(11-20)-oriented LuScO<sub>3</sub> surface (P6<sub>3</sub>/mmc, #194), film thickness 5.3 Å by r2SCAN -> computed band-gap energy 2.99 eV
Ti<sub>2</sub>PdIn (P4/mmm, #123) by PBEsol (remark: without LO-TO splitting) -> highest optical phonon frequency at Γ 284 1/cm
HfZrIr<sub>3</sub>Ni<sub>3</sub> (Pmm2, #25), 1/1 superlattice by PBEsol -> DOS within ~0.4 eV of E<sub>F</sub> 0.790 states/eV per atom
Nd<sub>3</sub>Ni<sub>6</sub>Si<sub>2</sub> (Im-3m, #229) by r2SCAN -> 11 component of the elastic stiffness tensor in Voigt notation 177 GPa, 12 component of the elastic stiffness tensor in Voigt notation 82.6 GPa, 44 component of the elastic stiffness tensor in Voigt notation 71.4 GPa
BaEr<sub>2</sub>ZnO<sub>5</sub> (Pnma, #62) by r2SCAN -> 44 component of the elastic stiffness tensor in Voigt notation 60.5 GPa, 55 component of the elastic stiffness tensor in Voigt notation 97.9 GPa, 66 component of the elastic stiffness tensor in Voigt notation 44.2 GPa
RbRhF<sub>6</sub> (R-3, #148) by HSE06 -> computed band-gap energy 2.05 eV
Ta<sub>2</sub>Nb<sub>2</sub>AsP<sub>3</sub> (Cm, #8) by HSE03 -> mean atomic volume 16.0 Å³ per atom
Y6Ag5In (Cmmm) by r2SCAN -> 11 component of the elastic stiffness tensor in Voigt notation 113 GPa, 12 component of the elastic stiffness tensor in Voigt notation 41.3 GPa, 13 component of the elastic stiffness tensor in Voigt notation 56.1 GPa, 22 component of the elastic stiffness tensor in Voigt notation 113 GPa, 23 component of the elastic stiffness tensor in Voigt notation 56.6 GPa, 33 component of the elastic stiffness tensor in Voigt notation 97.7 GPa
(11-20)-oriented YCu<sub>3</sub>P<sub>2</sub> surface (P-3m1, #164), film thickness 7.9 Å by HSE06 (remark: doubtful) -> computed minimum direct band gap 0.906 eV
Cu<sub>2</sub>ZnSiSeS<sub>3</sub> (Cm, #8), at T = 600 K by r2SCAN -> cubic anharmonic force as a percentage of the harmonic force at classical thermal displacements 28, four-phonon scattering as a percentage of all scattering of heat-carrying phonons 23, 100 × κ<sub>C</sub>/(κ<sub>P</sub> + κ<sub>C</sub>) 6
Ti<sub>4</sub>Co<sub>3</sub>Ir (R-3m, #166) by r2SCAN with spin–orbit coupling -> spin magnetisation 0.37 T
Ac<sub>2</sub>TlIn (Fm-3m, #225) by r2SCAN -> R at λ = 450 nm 67 %, R at λ = 550 nm 65 %, R at λ = 633 nm 68 %, R at λ = 650 nm 68 %
CeYSeS (R3m) by r2SCAN -> σ<sub>abs</sub>/V for a small spherical nanoparticle in water at λ = 400–700 nm 44 μm²/μm³, σ<sub>abs</sub>/V for a small spherical nanoparticle in water at λ = 700–1350 nm 8.2 μm²/μm³
BaGe<sub>2</sub>As<sub>2</sub> (P4<sub>2</sub>mc, #105) by HSE06 -> computed max. energy gap near E<sub>F</sub> 0.758 eV, computed E<sub>gap</sub> (HOMO-LUMO) 0.758 eV
Mg<sub>7</sub>Sb (Fm-3m, #225) by r2SCAN -> average volume of magnesium atoms by Bader partitioning 13.3 Å³, average volume of antimony atoms by Bader partitioning 50.8 Å³
Ba<sub>2</sub>TiVO<sub>6</sub> (I4/mmm, #139) by r2SCAN+U -> VB1–VB2 splitting in the spin channel of the VBM 0.98 eV
ZrTiZn2Si4 (P4mm) by PBEsol -> mean atomic volume 14.7 Å³ per atom
Pd<sub>3</sub>Se<sub>4</sub> (C2/m, #12) by r2SCAN -> 11 component of the elastic stiffness tensor in Voigt notation 96.4 GPa, 12 component of the elastic stiffness tensor in Voigt notation 61.9 GPa, 13 component of the elastic stiffness tensor in Voigt notation 58.8 GPa, 22 component of the elastic stiffness tensor in Voigt notation 127 GPa, 23 component of the elastic stiffness tensor in Voigt notation 73.7 GPa, 33 component of the elastic stiffness tensor in Voigt notation 129 GPa
Ba2V2O5 (P4/mmm) by AM05+SOC -> DOS within ~0.2 eV of E<sub>F</sub> 0.446 states/eV per atom
MgFeRh<sub>4</sub>Ga<sub>2</sub> (P4/mmm, #123) by r2SCAN -> CIELAB lightness L* 78, a* 1, yellowness (b*) 0.00, C* (CIELAB color) 1
CuZn<sub>2</sub>F<sub>6</sub> (P2<sub>1</sub>/c, #14) by r2SCAN shifted to the HSE06 gap -> n<sub>∞</sub> 1.47, clamped-ion dielectric permittivity ε(∞) 2.17, RI at 589 nm 1.48, zero-frequency electronic birefringence Δn(0) 0.047, birefringence at 589 nm 0.050, Abbe number V<sub>d</sub> 86
Cu2Ti0.75La0.25In (Fm-3m), random alloy by r2SCAN -> mean atomic volume 16.2 Å³ per atom
HfZr<sub>2</sub>O<sub>6</sub> (Pnnm, #58) by r2SCAN -> formation energy -3.71 eV atom⁻¹
Tl3Ba2US6 (C2/m) by r2SCAN+rVV10 -> average volume of thallium atoms by Bader partitioning 32.6 Å³, average volume of barium atoms by Bader partitioning 27.3 Å³, average volume of uranium atoms by Bader partitioning 18.6 Å³, average volume of sulfur atoms by Bader partitioning 31.0 Å³
Zn<sub>2</sub>HgBiI<sub>3</sub> (Pm, #6) by HSE06 -> computed minimum direct band gap 0.308 eV, hole effective mass (harmonic mean over directions) 0.088 m0
Rb<sub>2</sub>PbZr<sub>3</sub>O<sub>8</sub> (R3m, #160) by HSE06 -> computed band-gap energy 4.86 eV
NaNbS<sub>3</sub> (R-3, #148) by SevenNet-0+D3(BJ) (machine-learned potential) -> formation energy -1.03 eV atom⁻¹
Li(N2H4)(BH4) (Cc) by r2SCAN+rVV10 shifted to the HSE06 gap -> direct absorption onset at α = 1 μm⁻¹ 7.66 eV, computed optical absorption onset relative to E<sub>g</sub> 0.04 eV, direct absorption onset at α = 10 μm⁻¹ 7.91 eV, direct absorption coefficient at 589 nm 0.00 per μm, theoretical maximum power conversion efficiency of a 0.5 μm thick solar cell from direct absorption 0.0 %
MnMoCo<sub>2</sub> (P4/mmm, #123) by MACE-MPA-0 (machine-learned potential) -> highest phonon frequency at q = 0 for the cell used in the calculation 219.2 1/cm
V2Rh3Pt4 (C2/m) by r2SCAN -> Curie–Weiss θ 67 K
Ra<sub>2</sub>GdTaO<sub>6</sub> (Fm-3m, #225) by r2SCAN -> shortest Ta–O distance 2.00 angstrom, shortest Gd–O distance 2.29 angstrom, shortest Ra–O distance 3.04 angstrom
MnIrGe (P-62m, #189) by r2SCAN -> bulk modulus B 178 GPa